DFT results

With PET-MAD-S 1.6 (machine-learned potential), we obtain for monoclinic Cl₂H₄LuS₄Y (Pm) a unit-cell volume of 223.9 Å³ and a number of atoms in the cell of 12.
With r2SCAN meta-GGA, we obtain for orthorhombic Ba₃HfSn₂S₉ (barium hafnium tin sulfide) (Cmmm) a volume of the unit cell (30 atoms) of 758.9 Å³.